Formula; Space group; Theory; Result
Sc2SbTe; P6_3/mmc; r2SCAN meta-GGA; "density 5.51 g/cm³; energy above competing phases -13 meV/atom; cohesive energy 4.49 eV/atom; states at Fermi level 0.63 per eV per atom"
C24H30N2O6; P1; r2SCAN+rVV10; "electrons per atom (filled shells, N 2p) 3.6; band centre from the valence band top (filled shells, N 2p) -4.38 eV"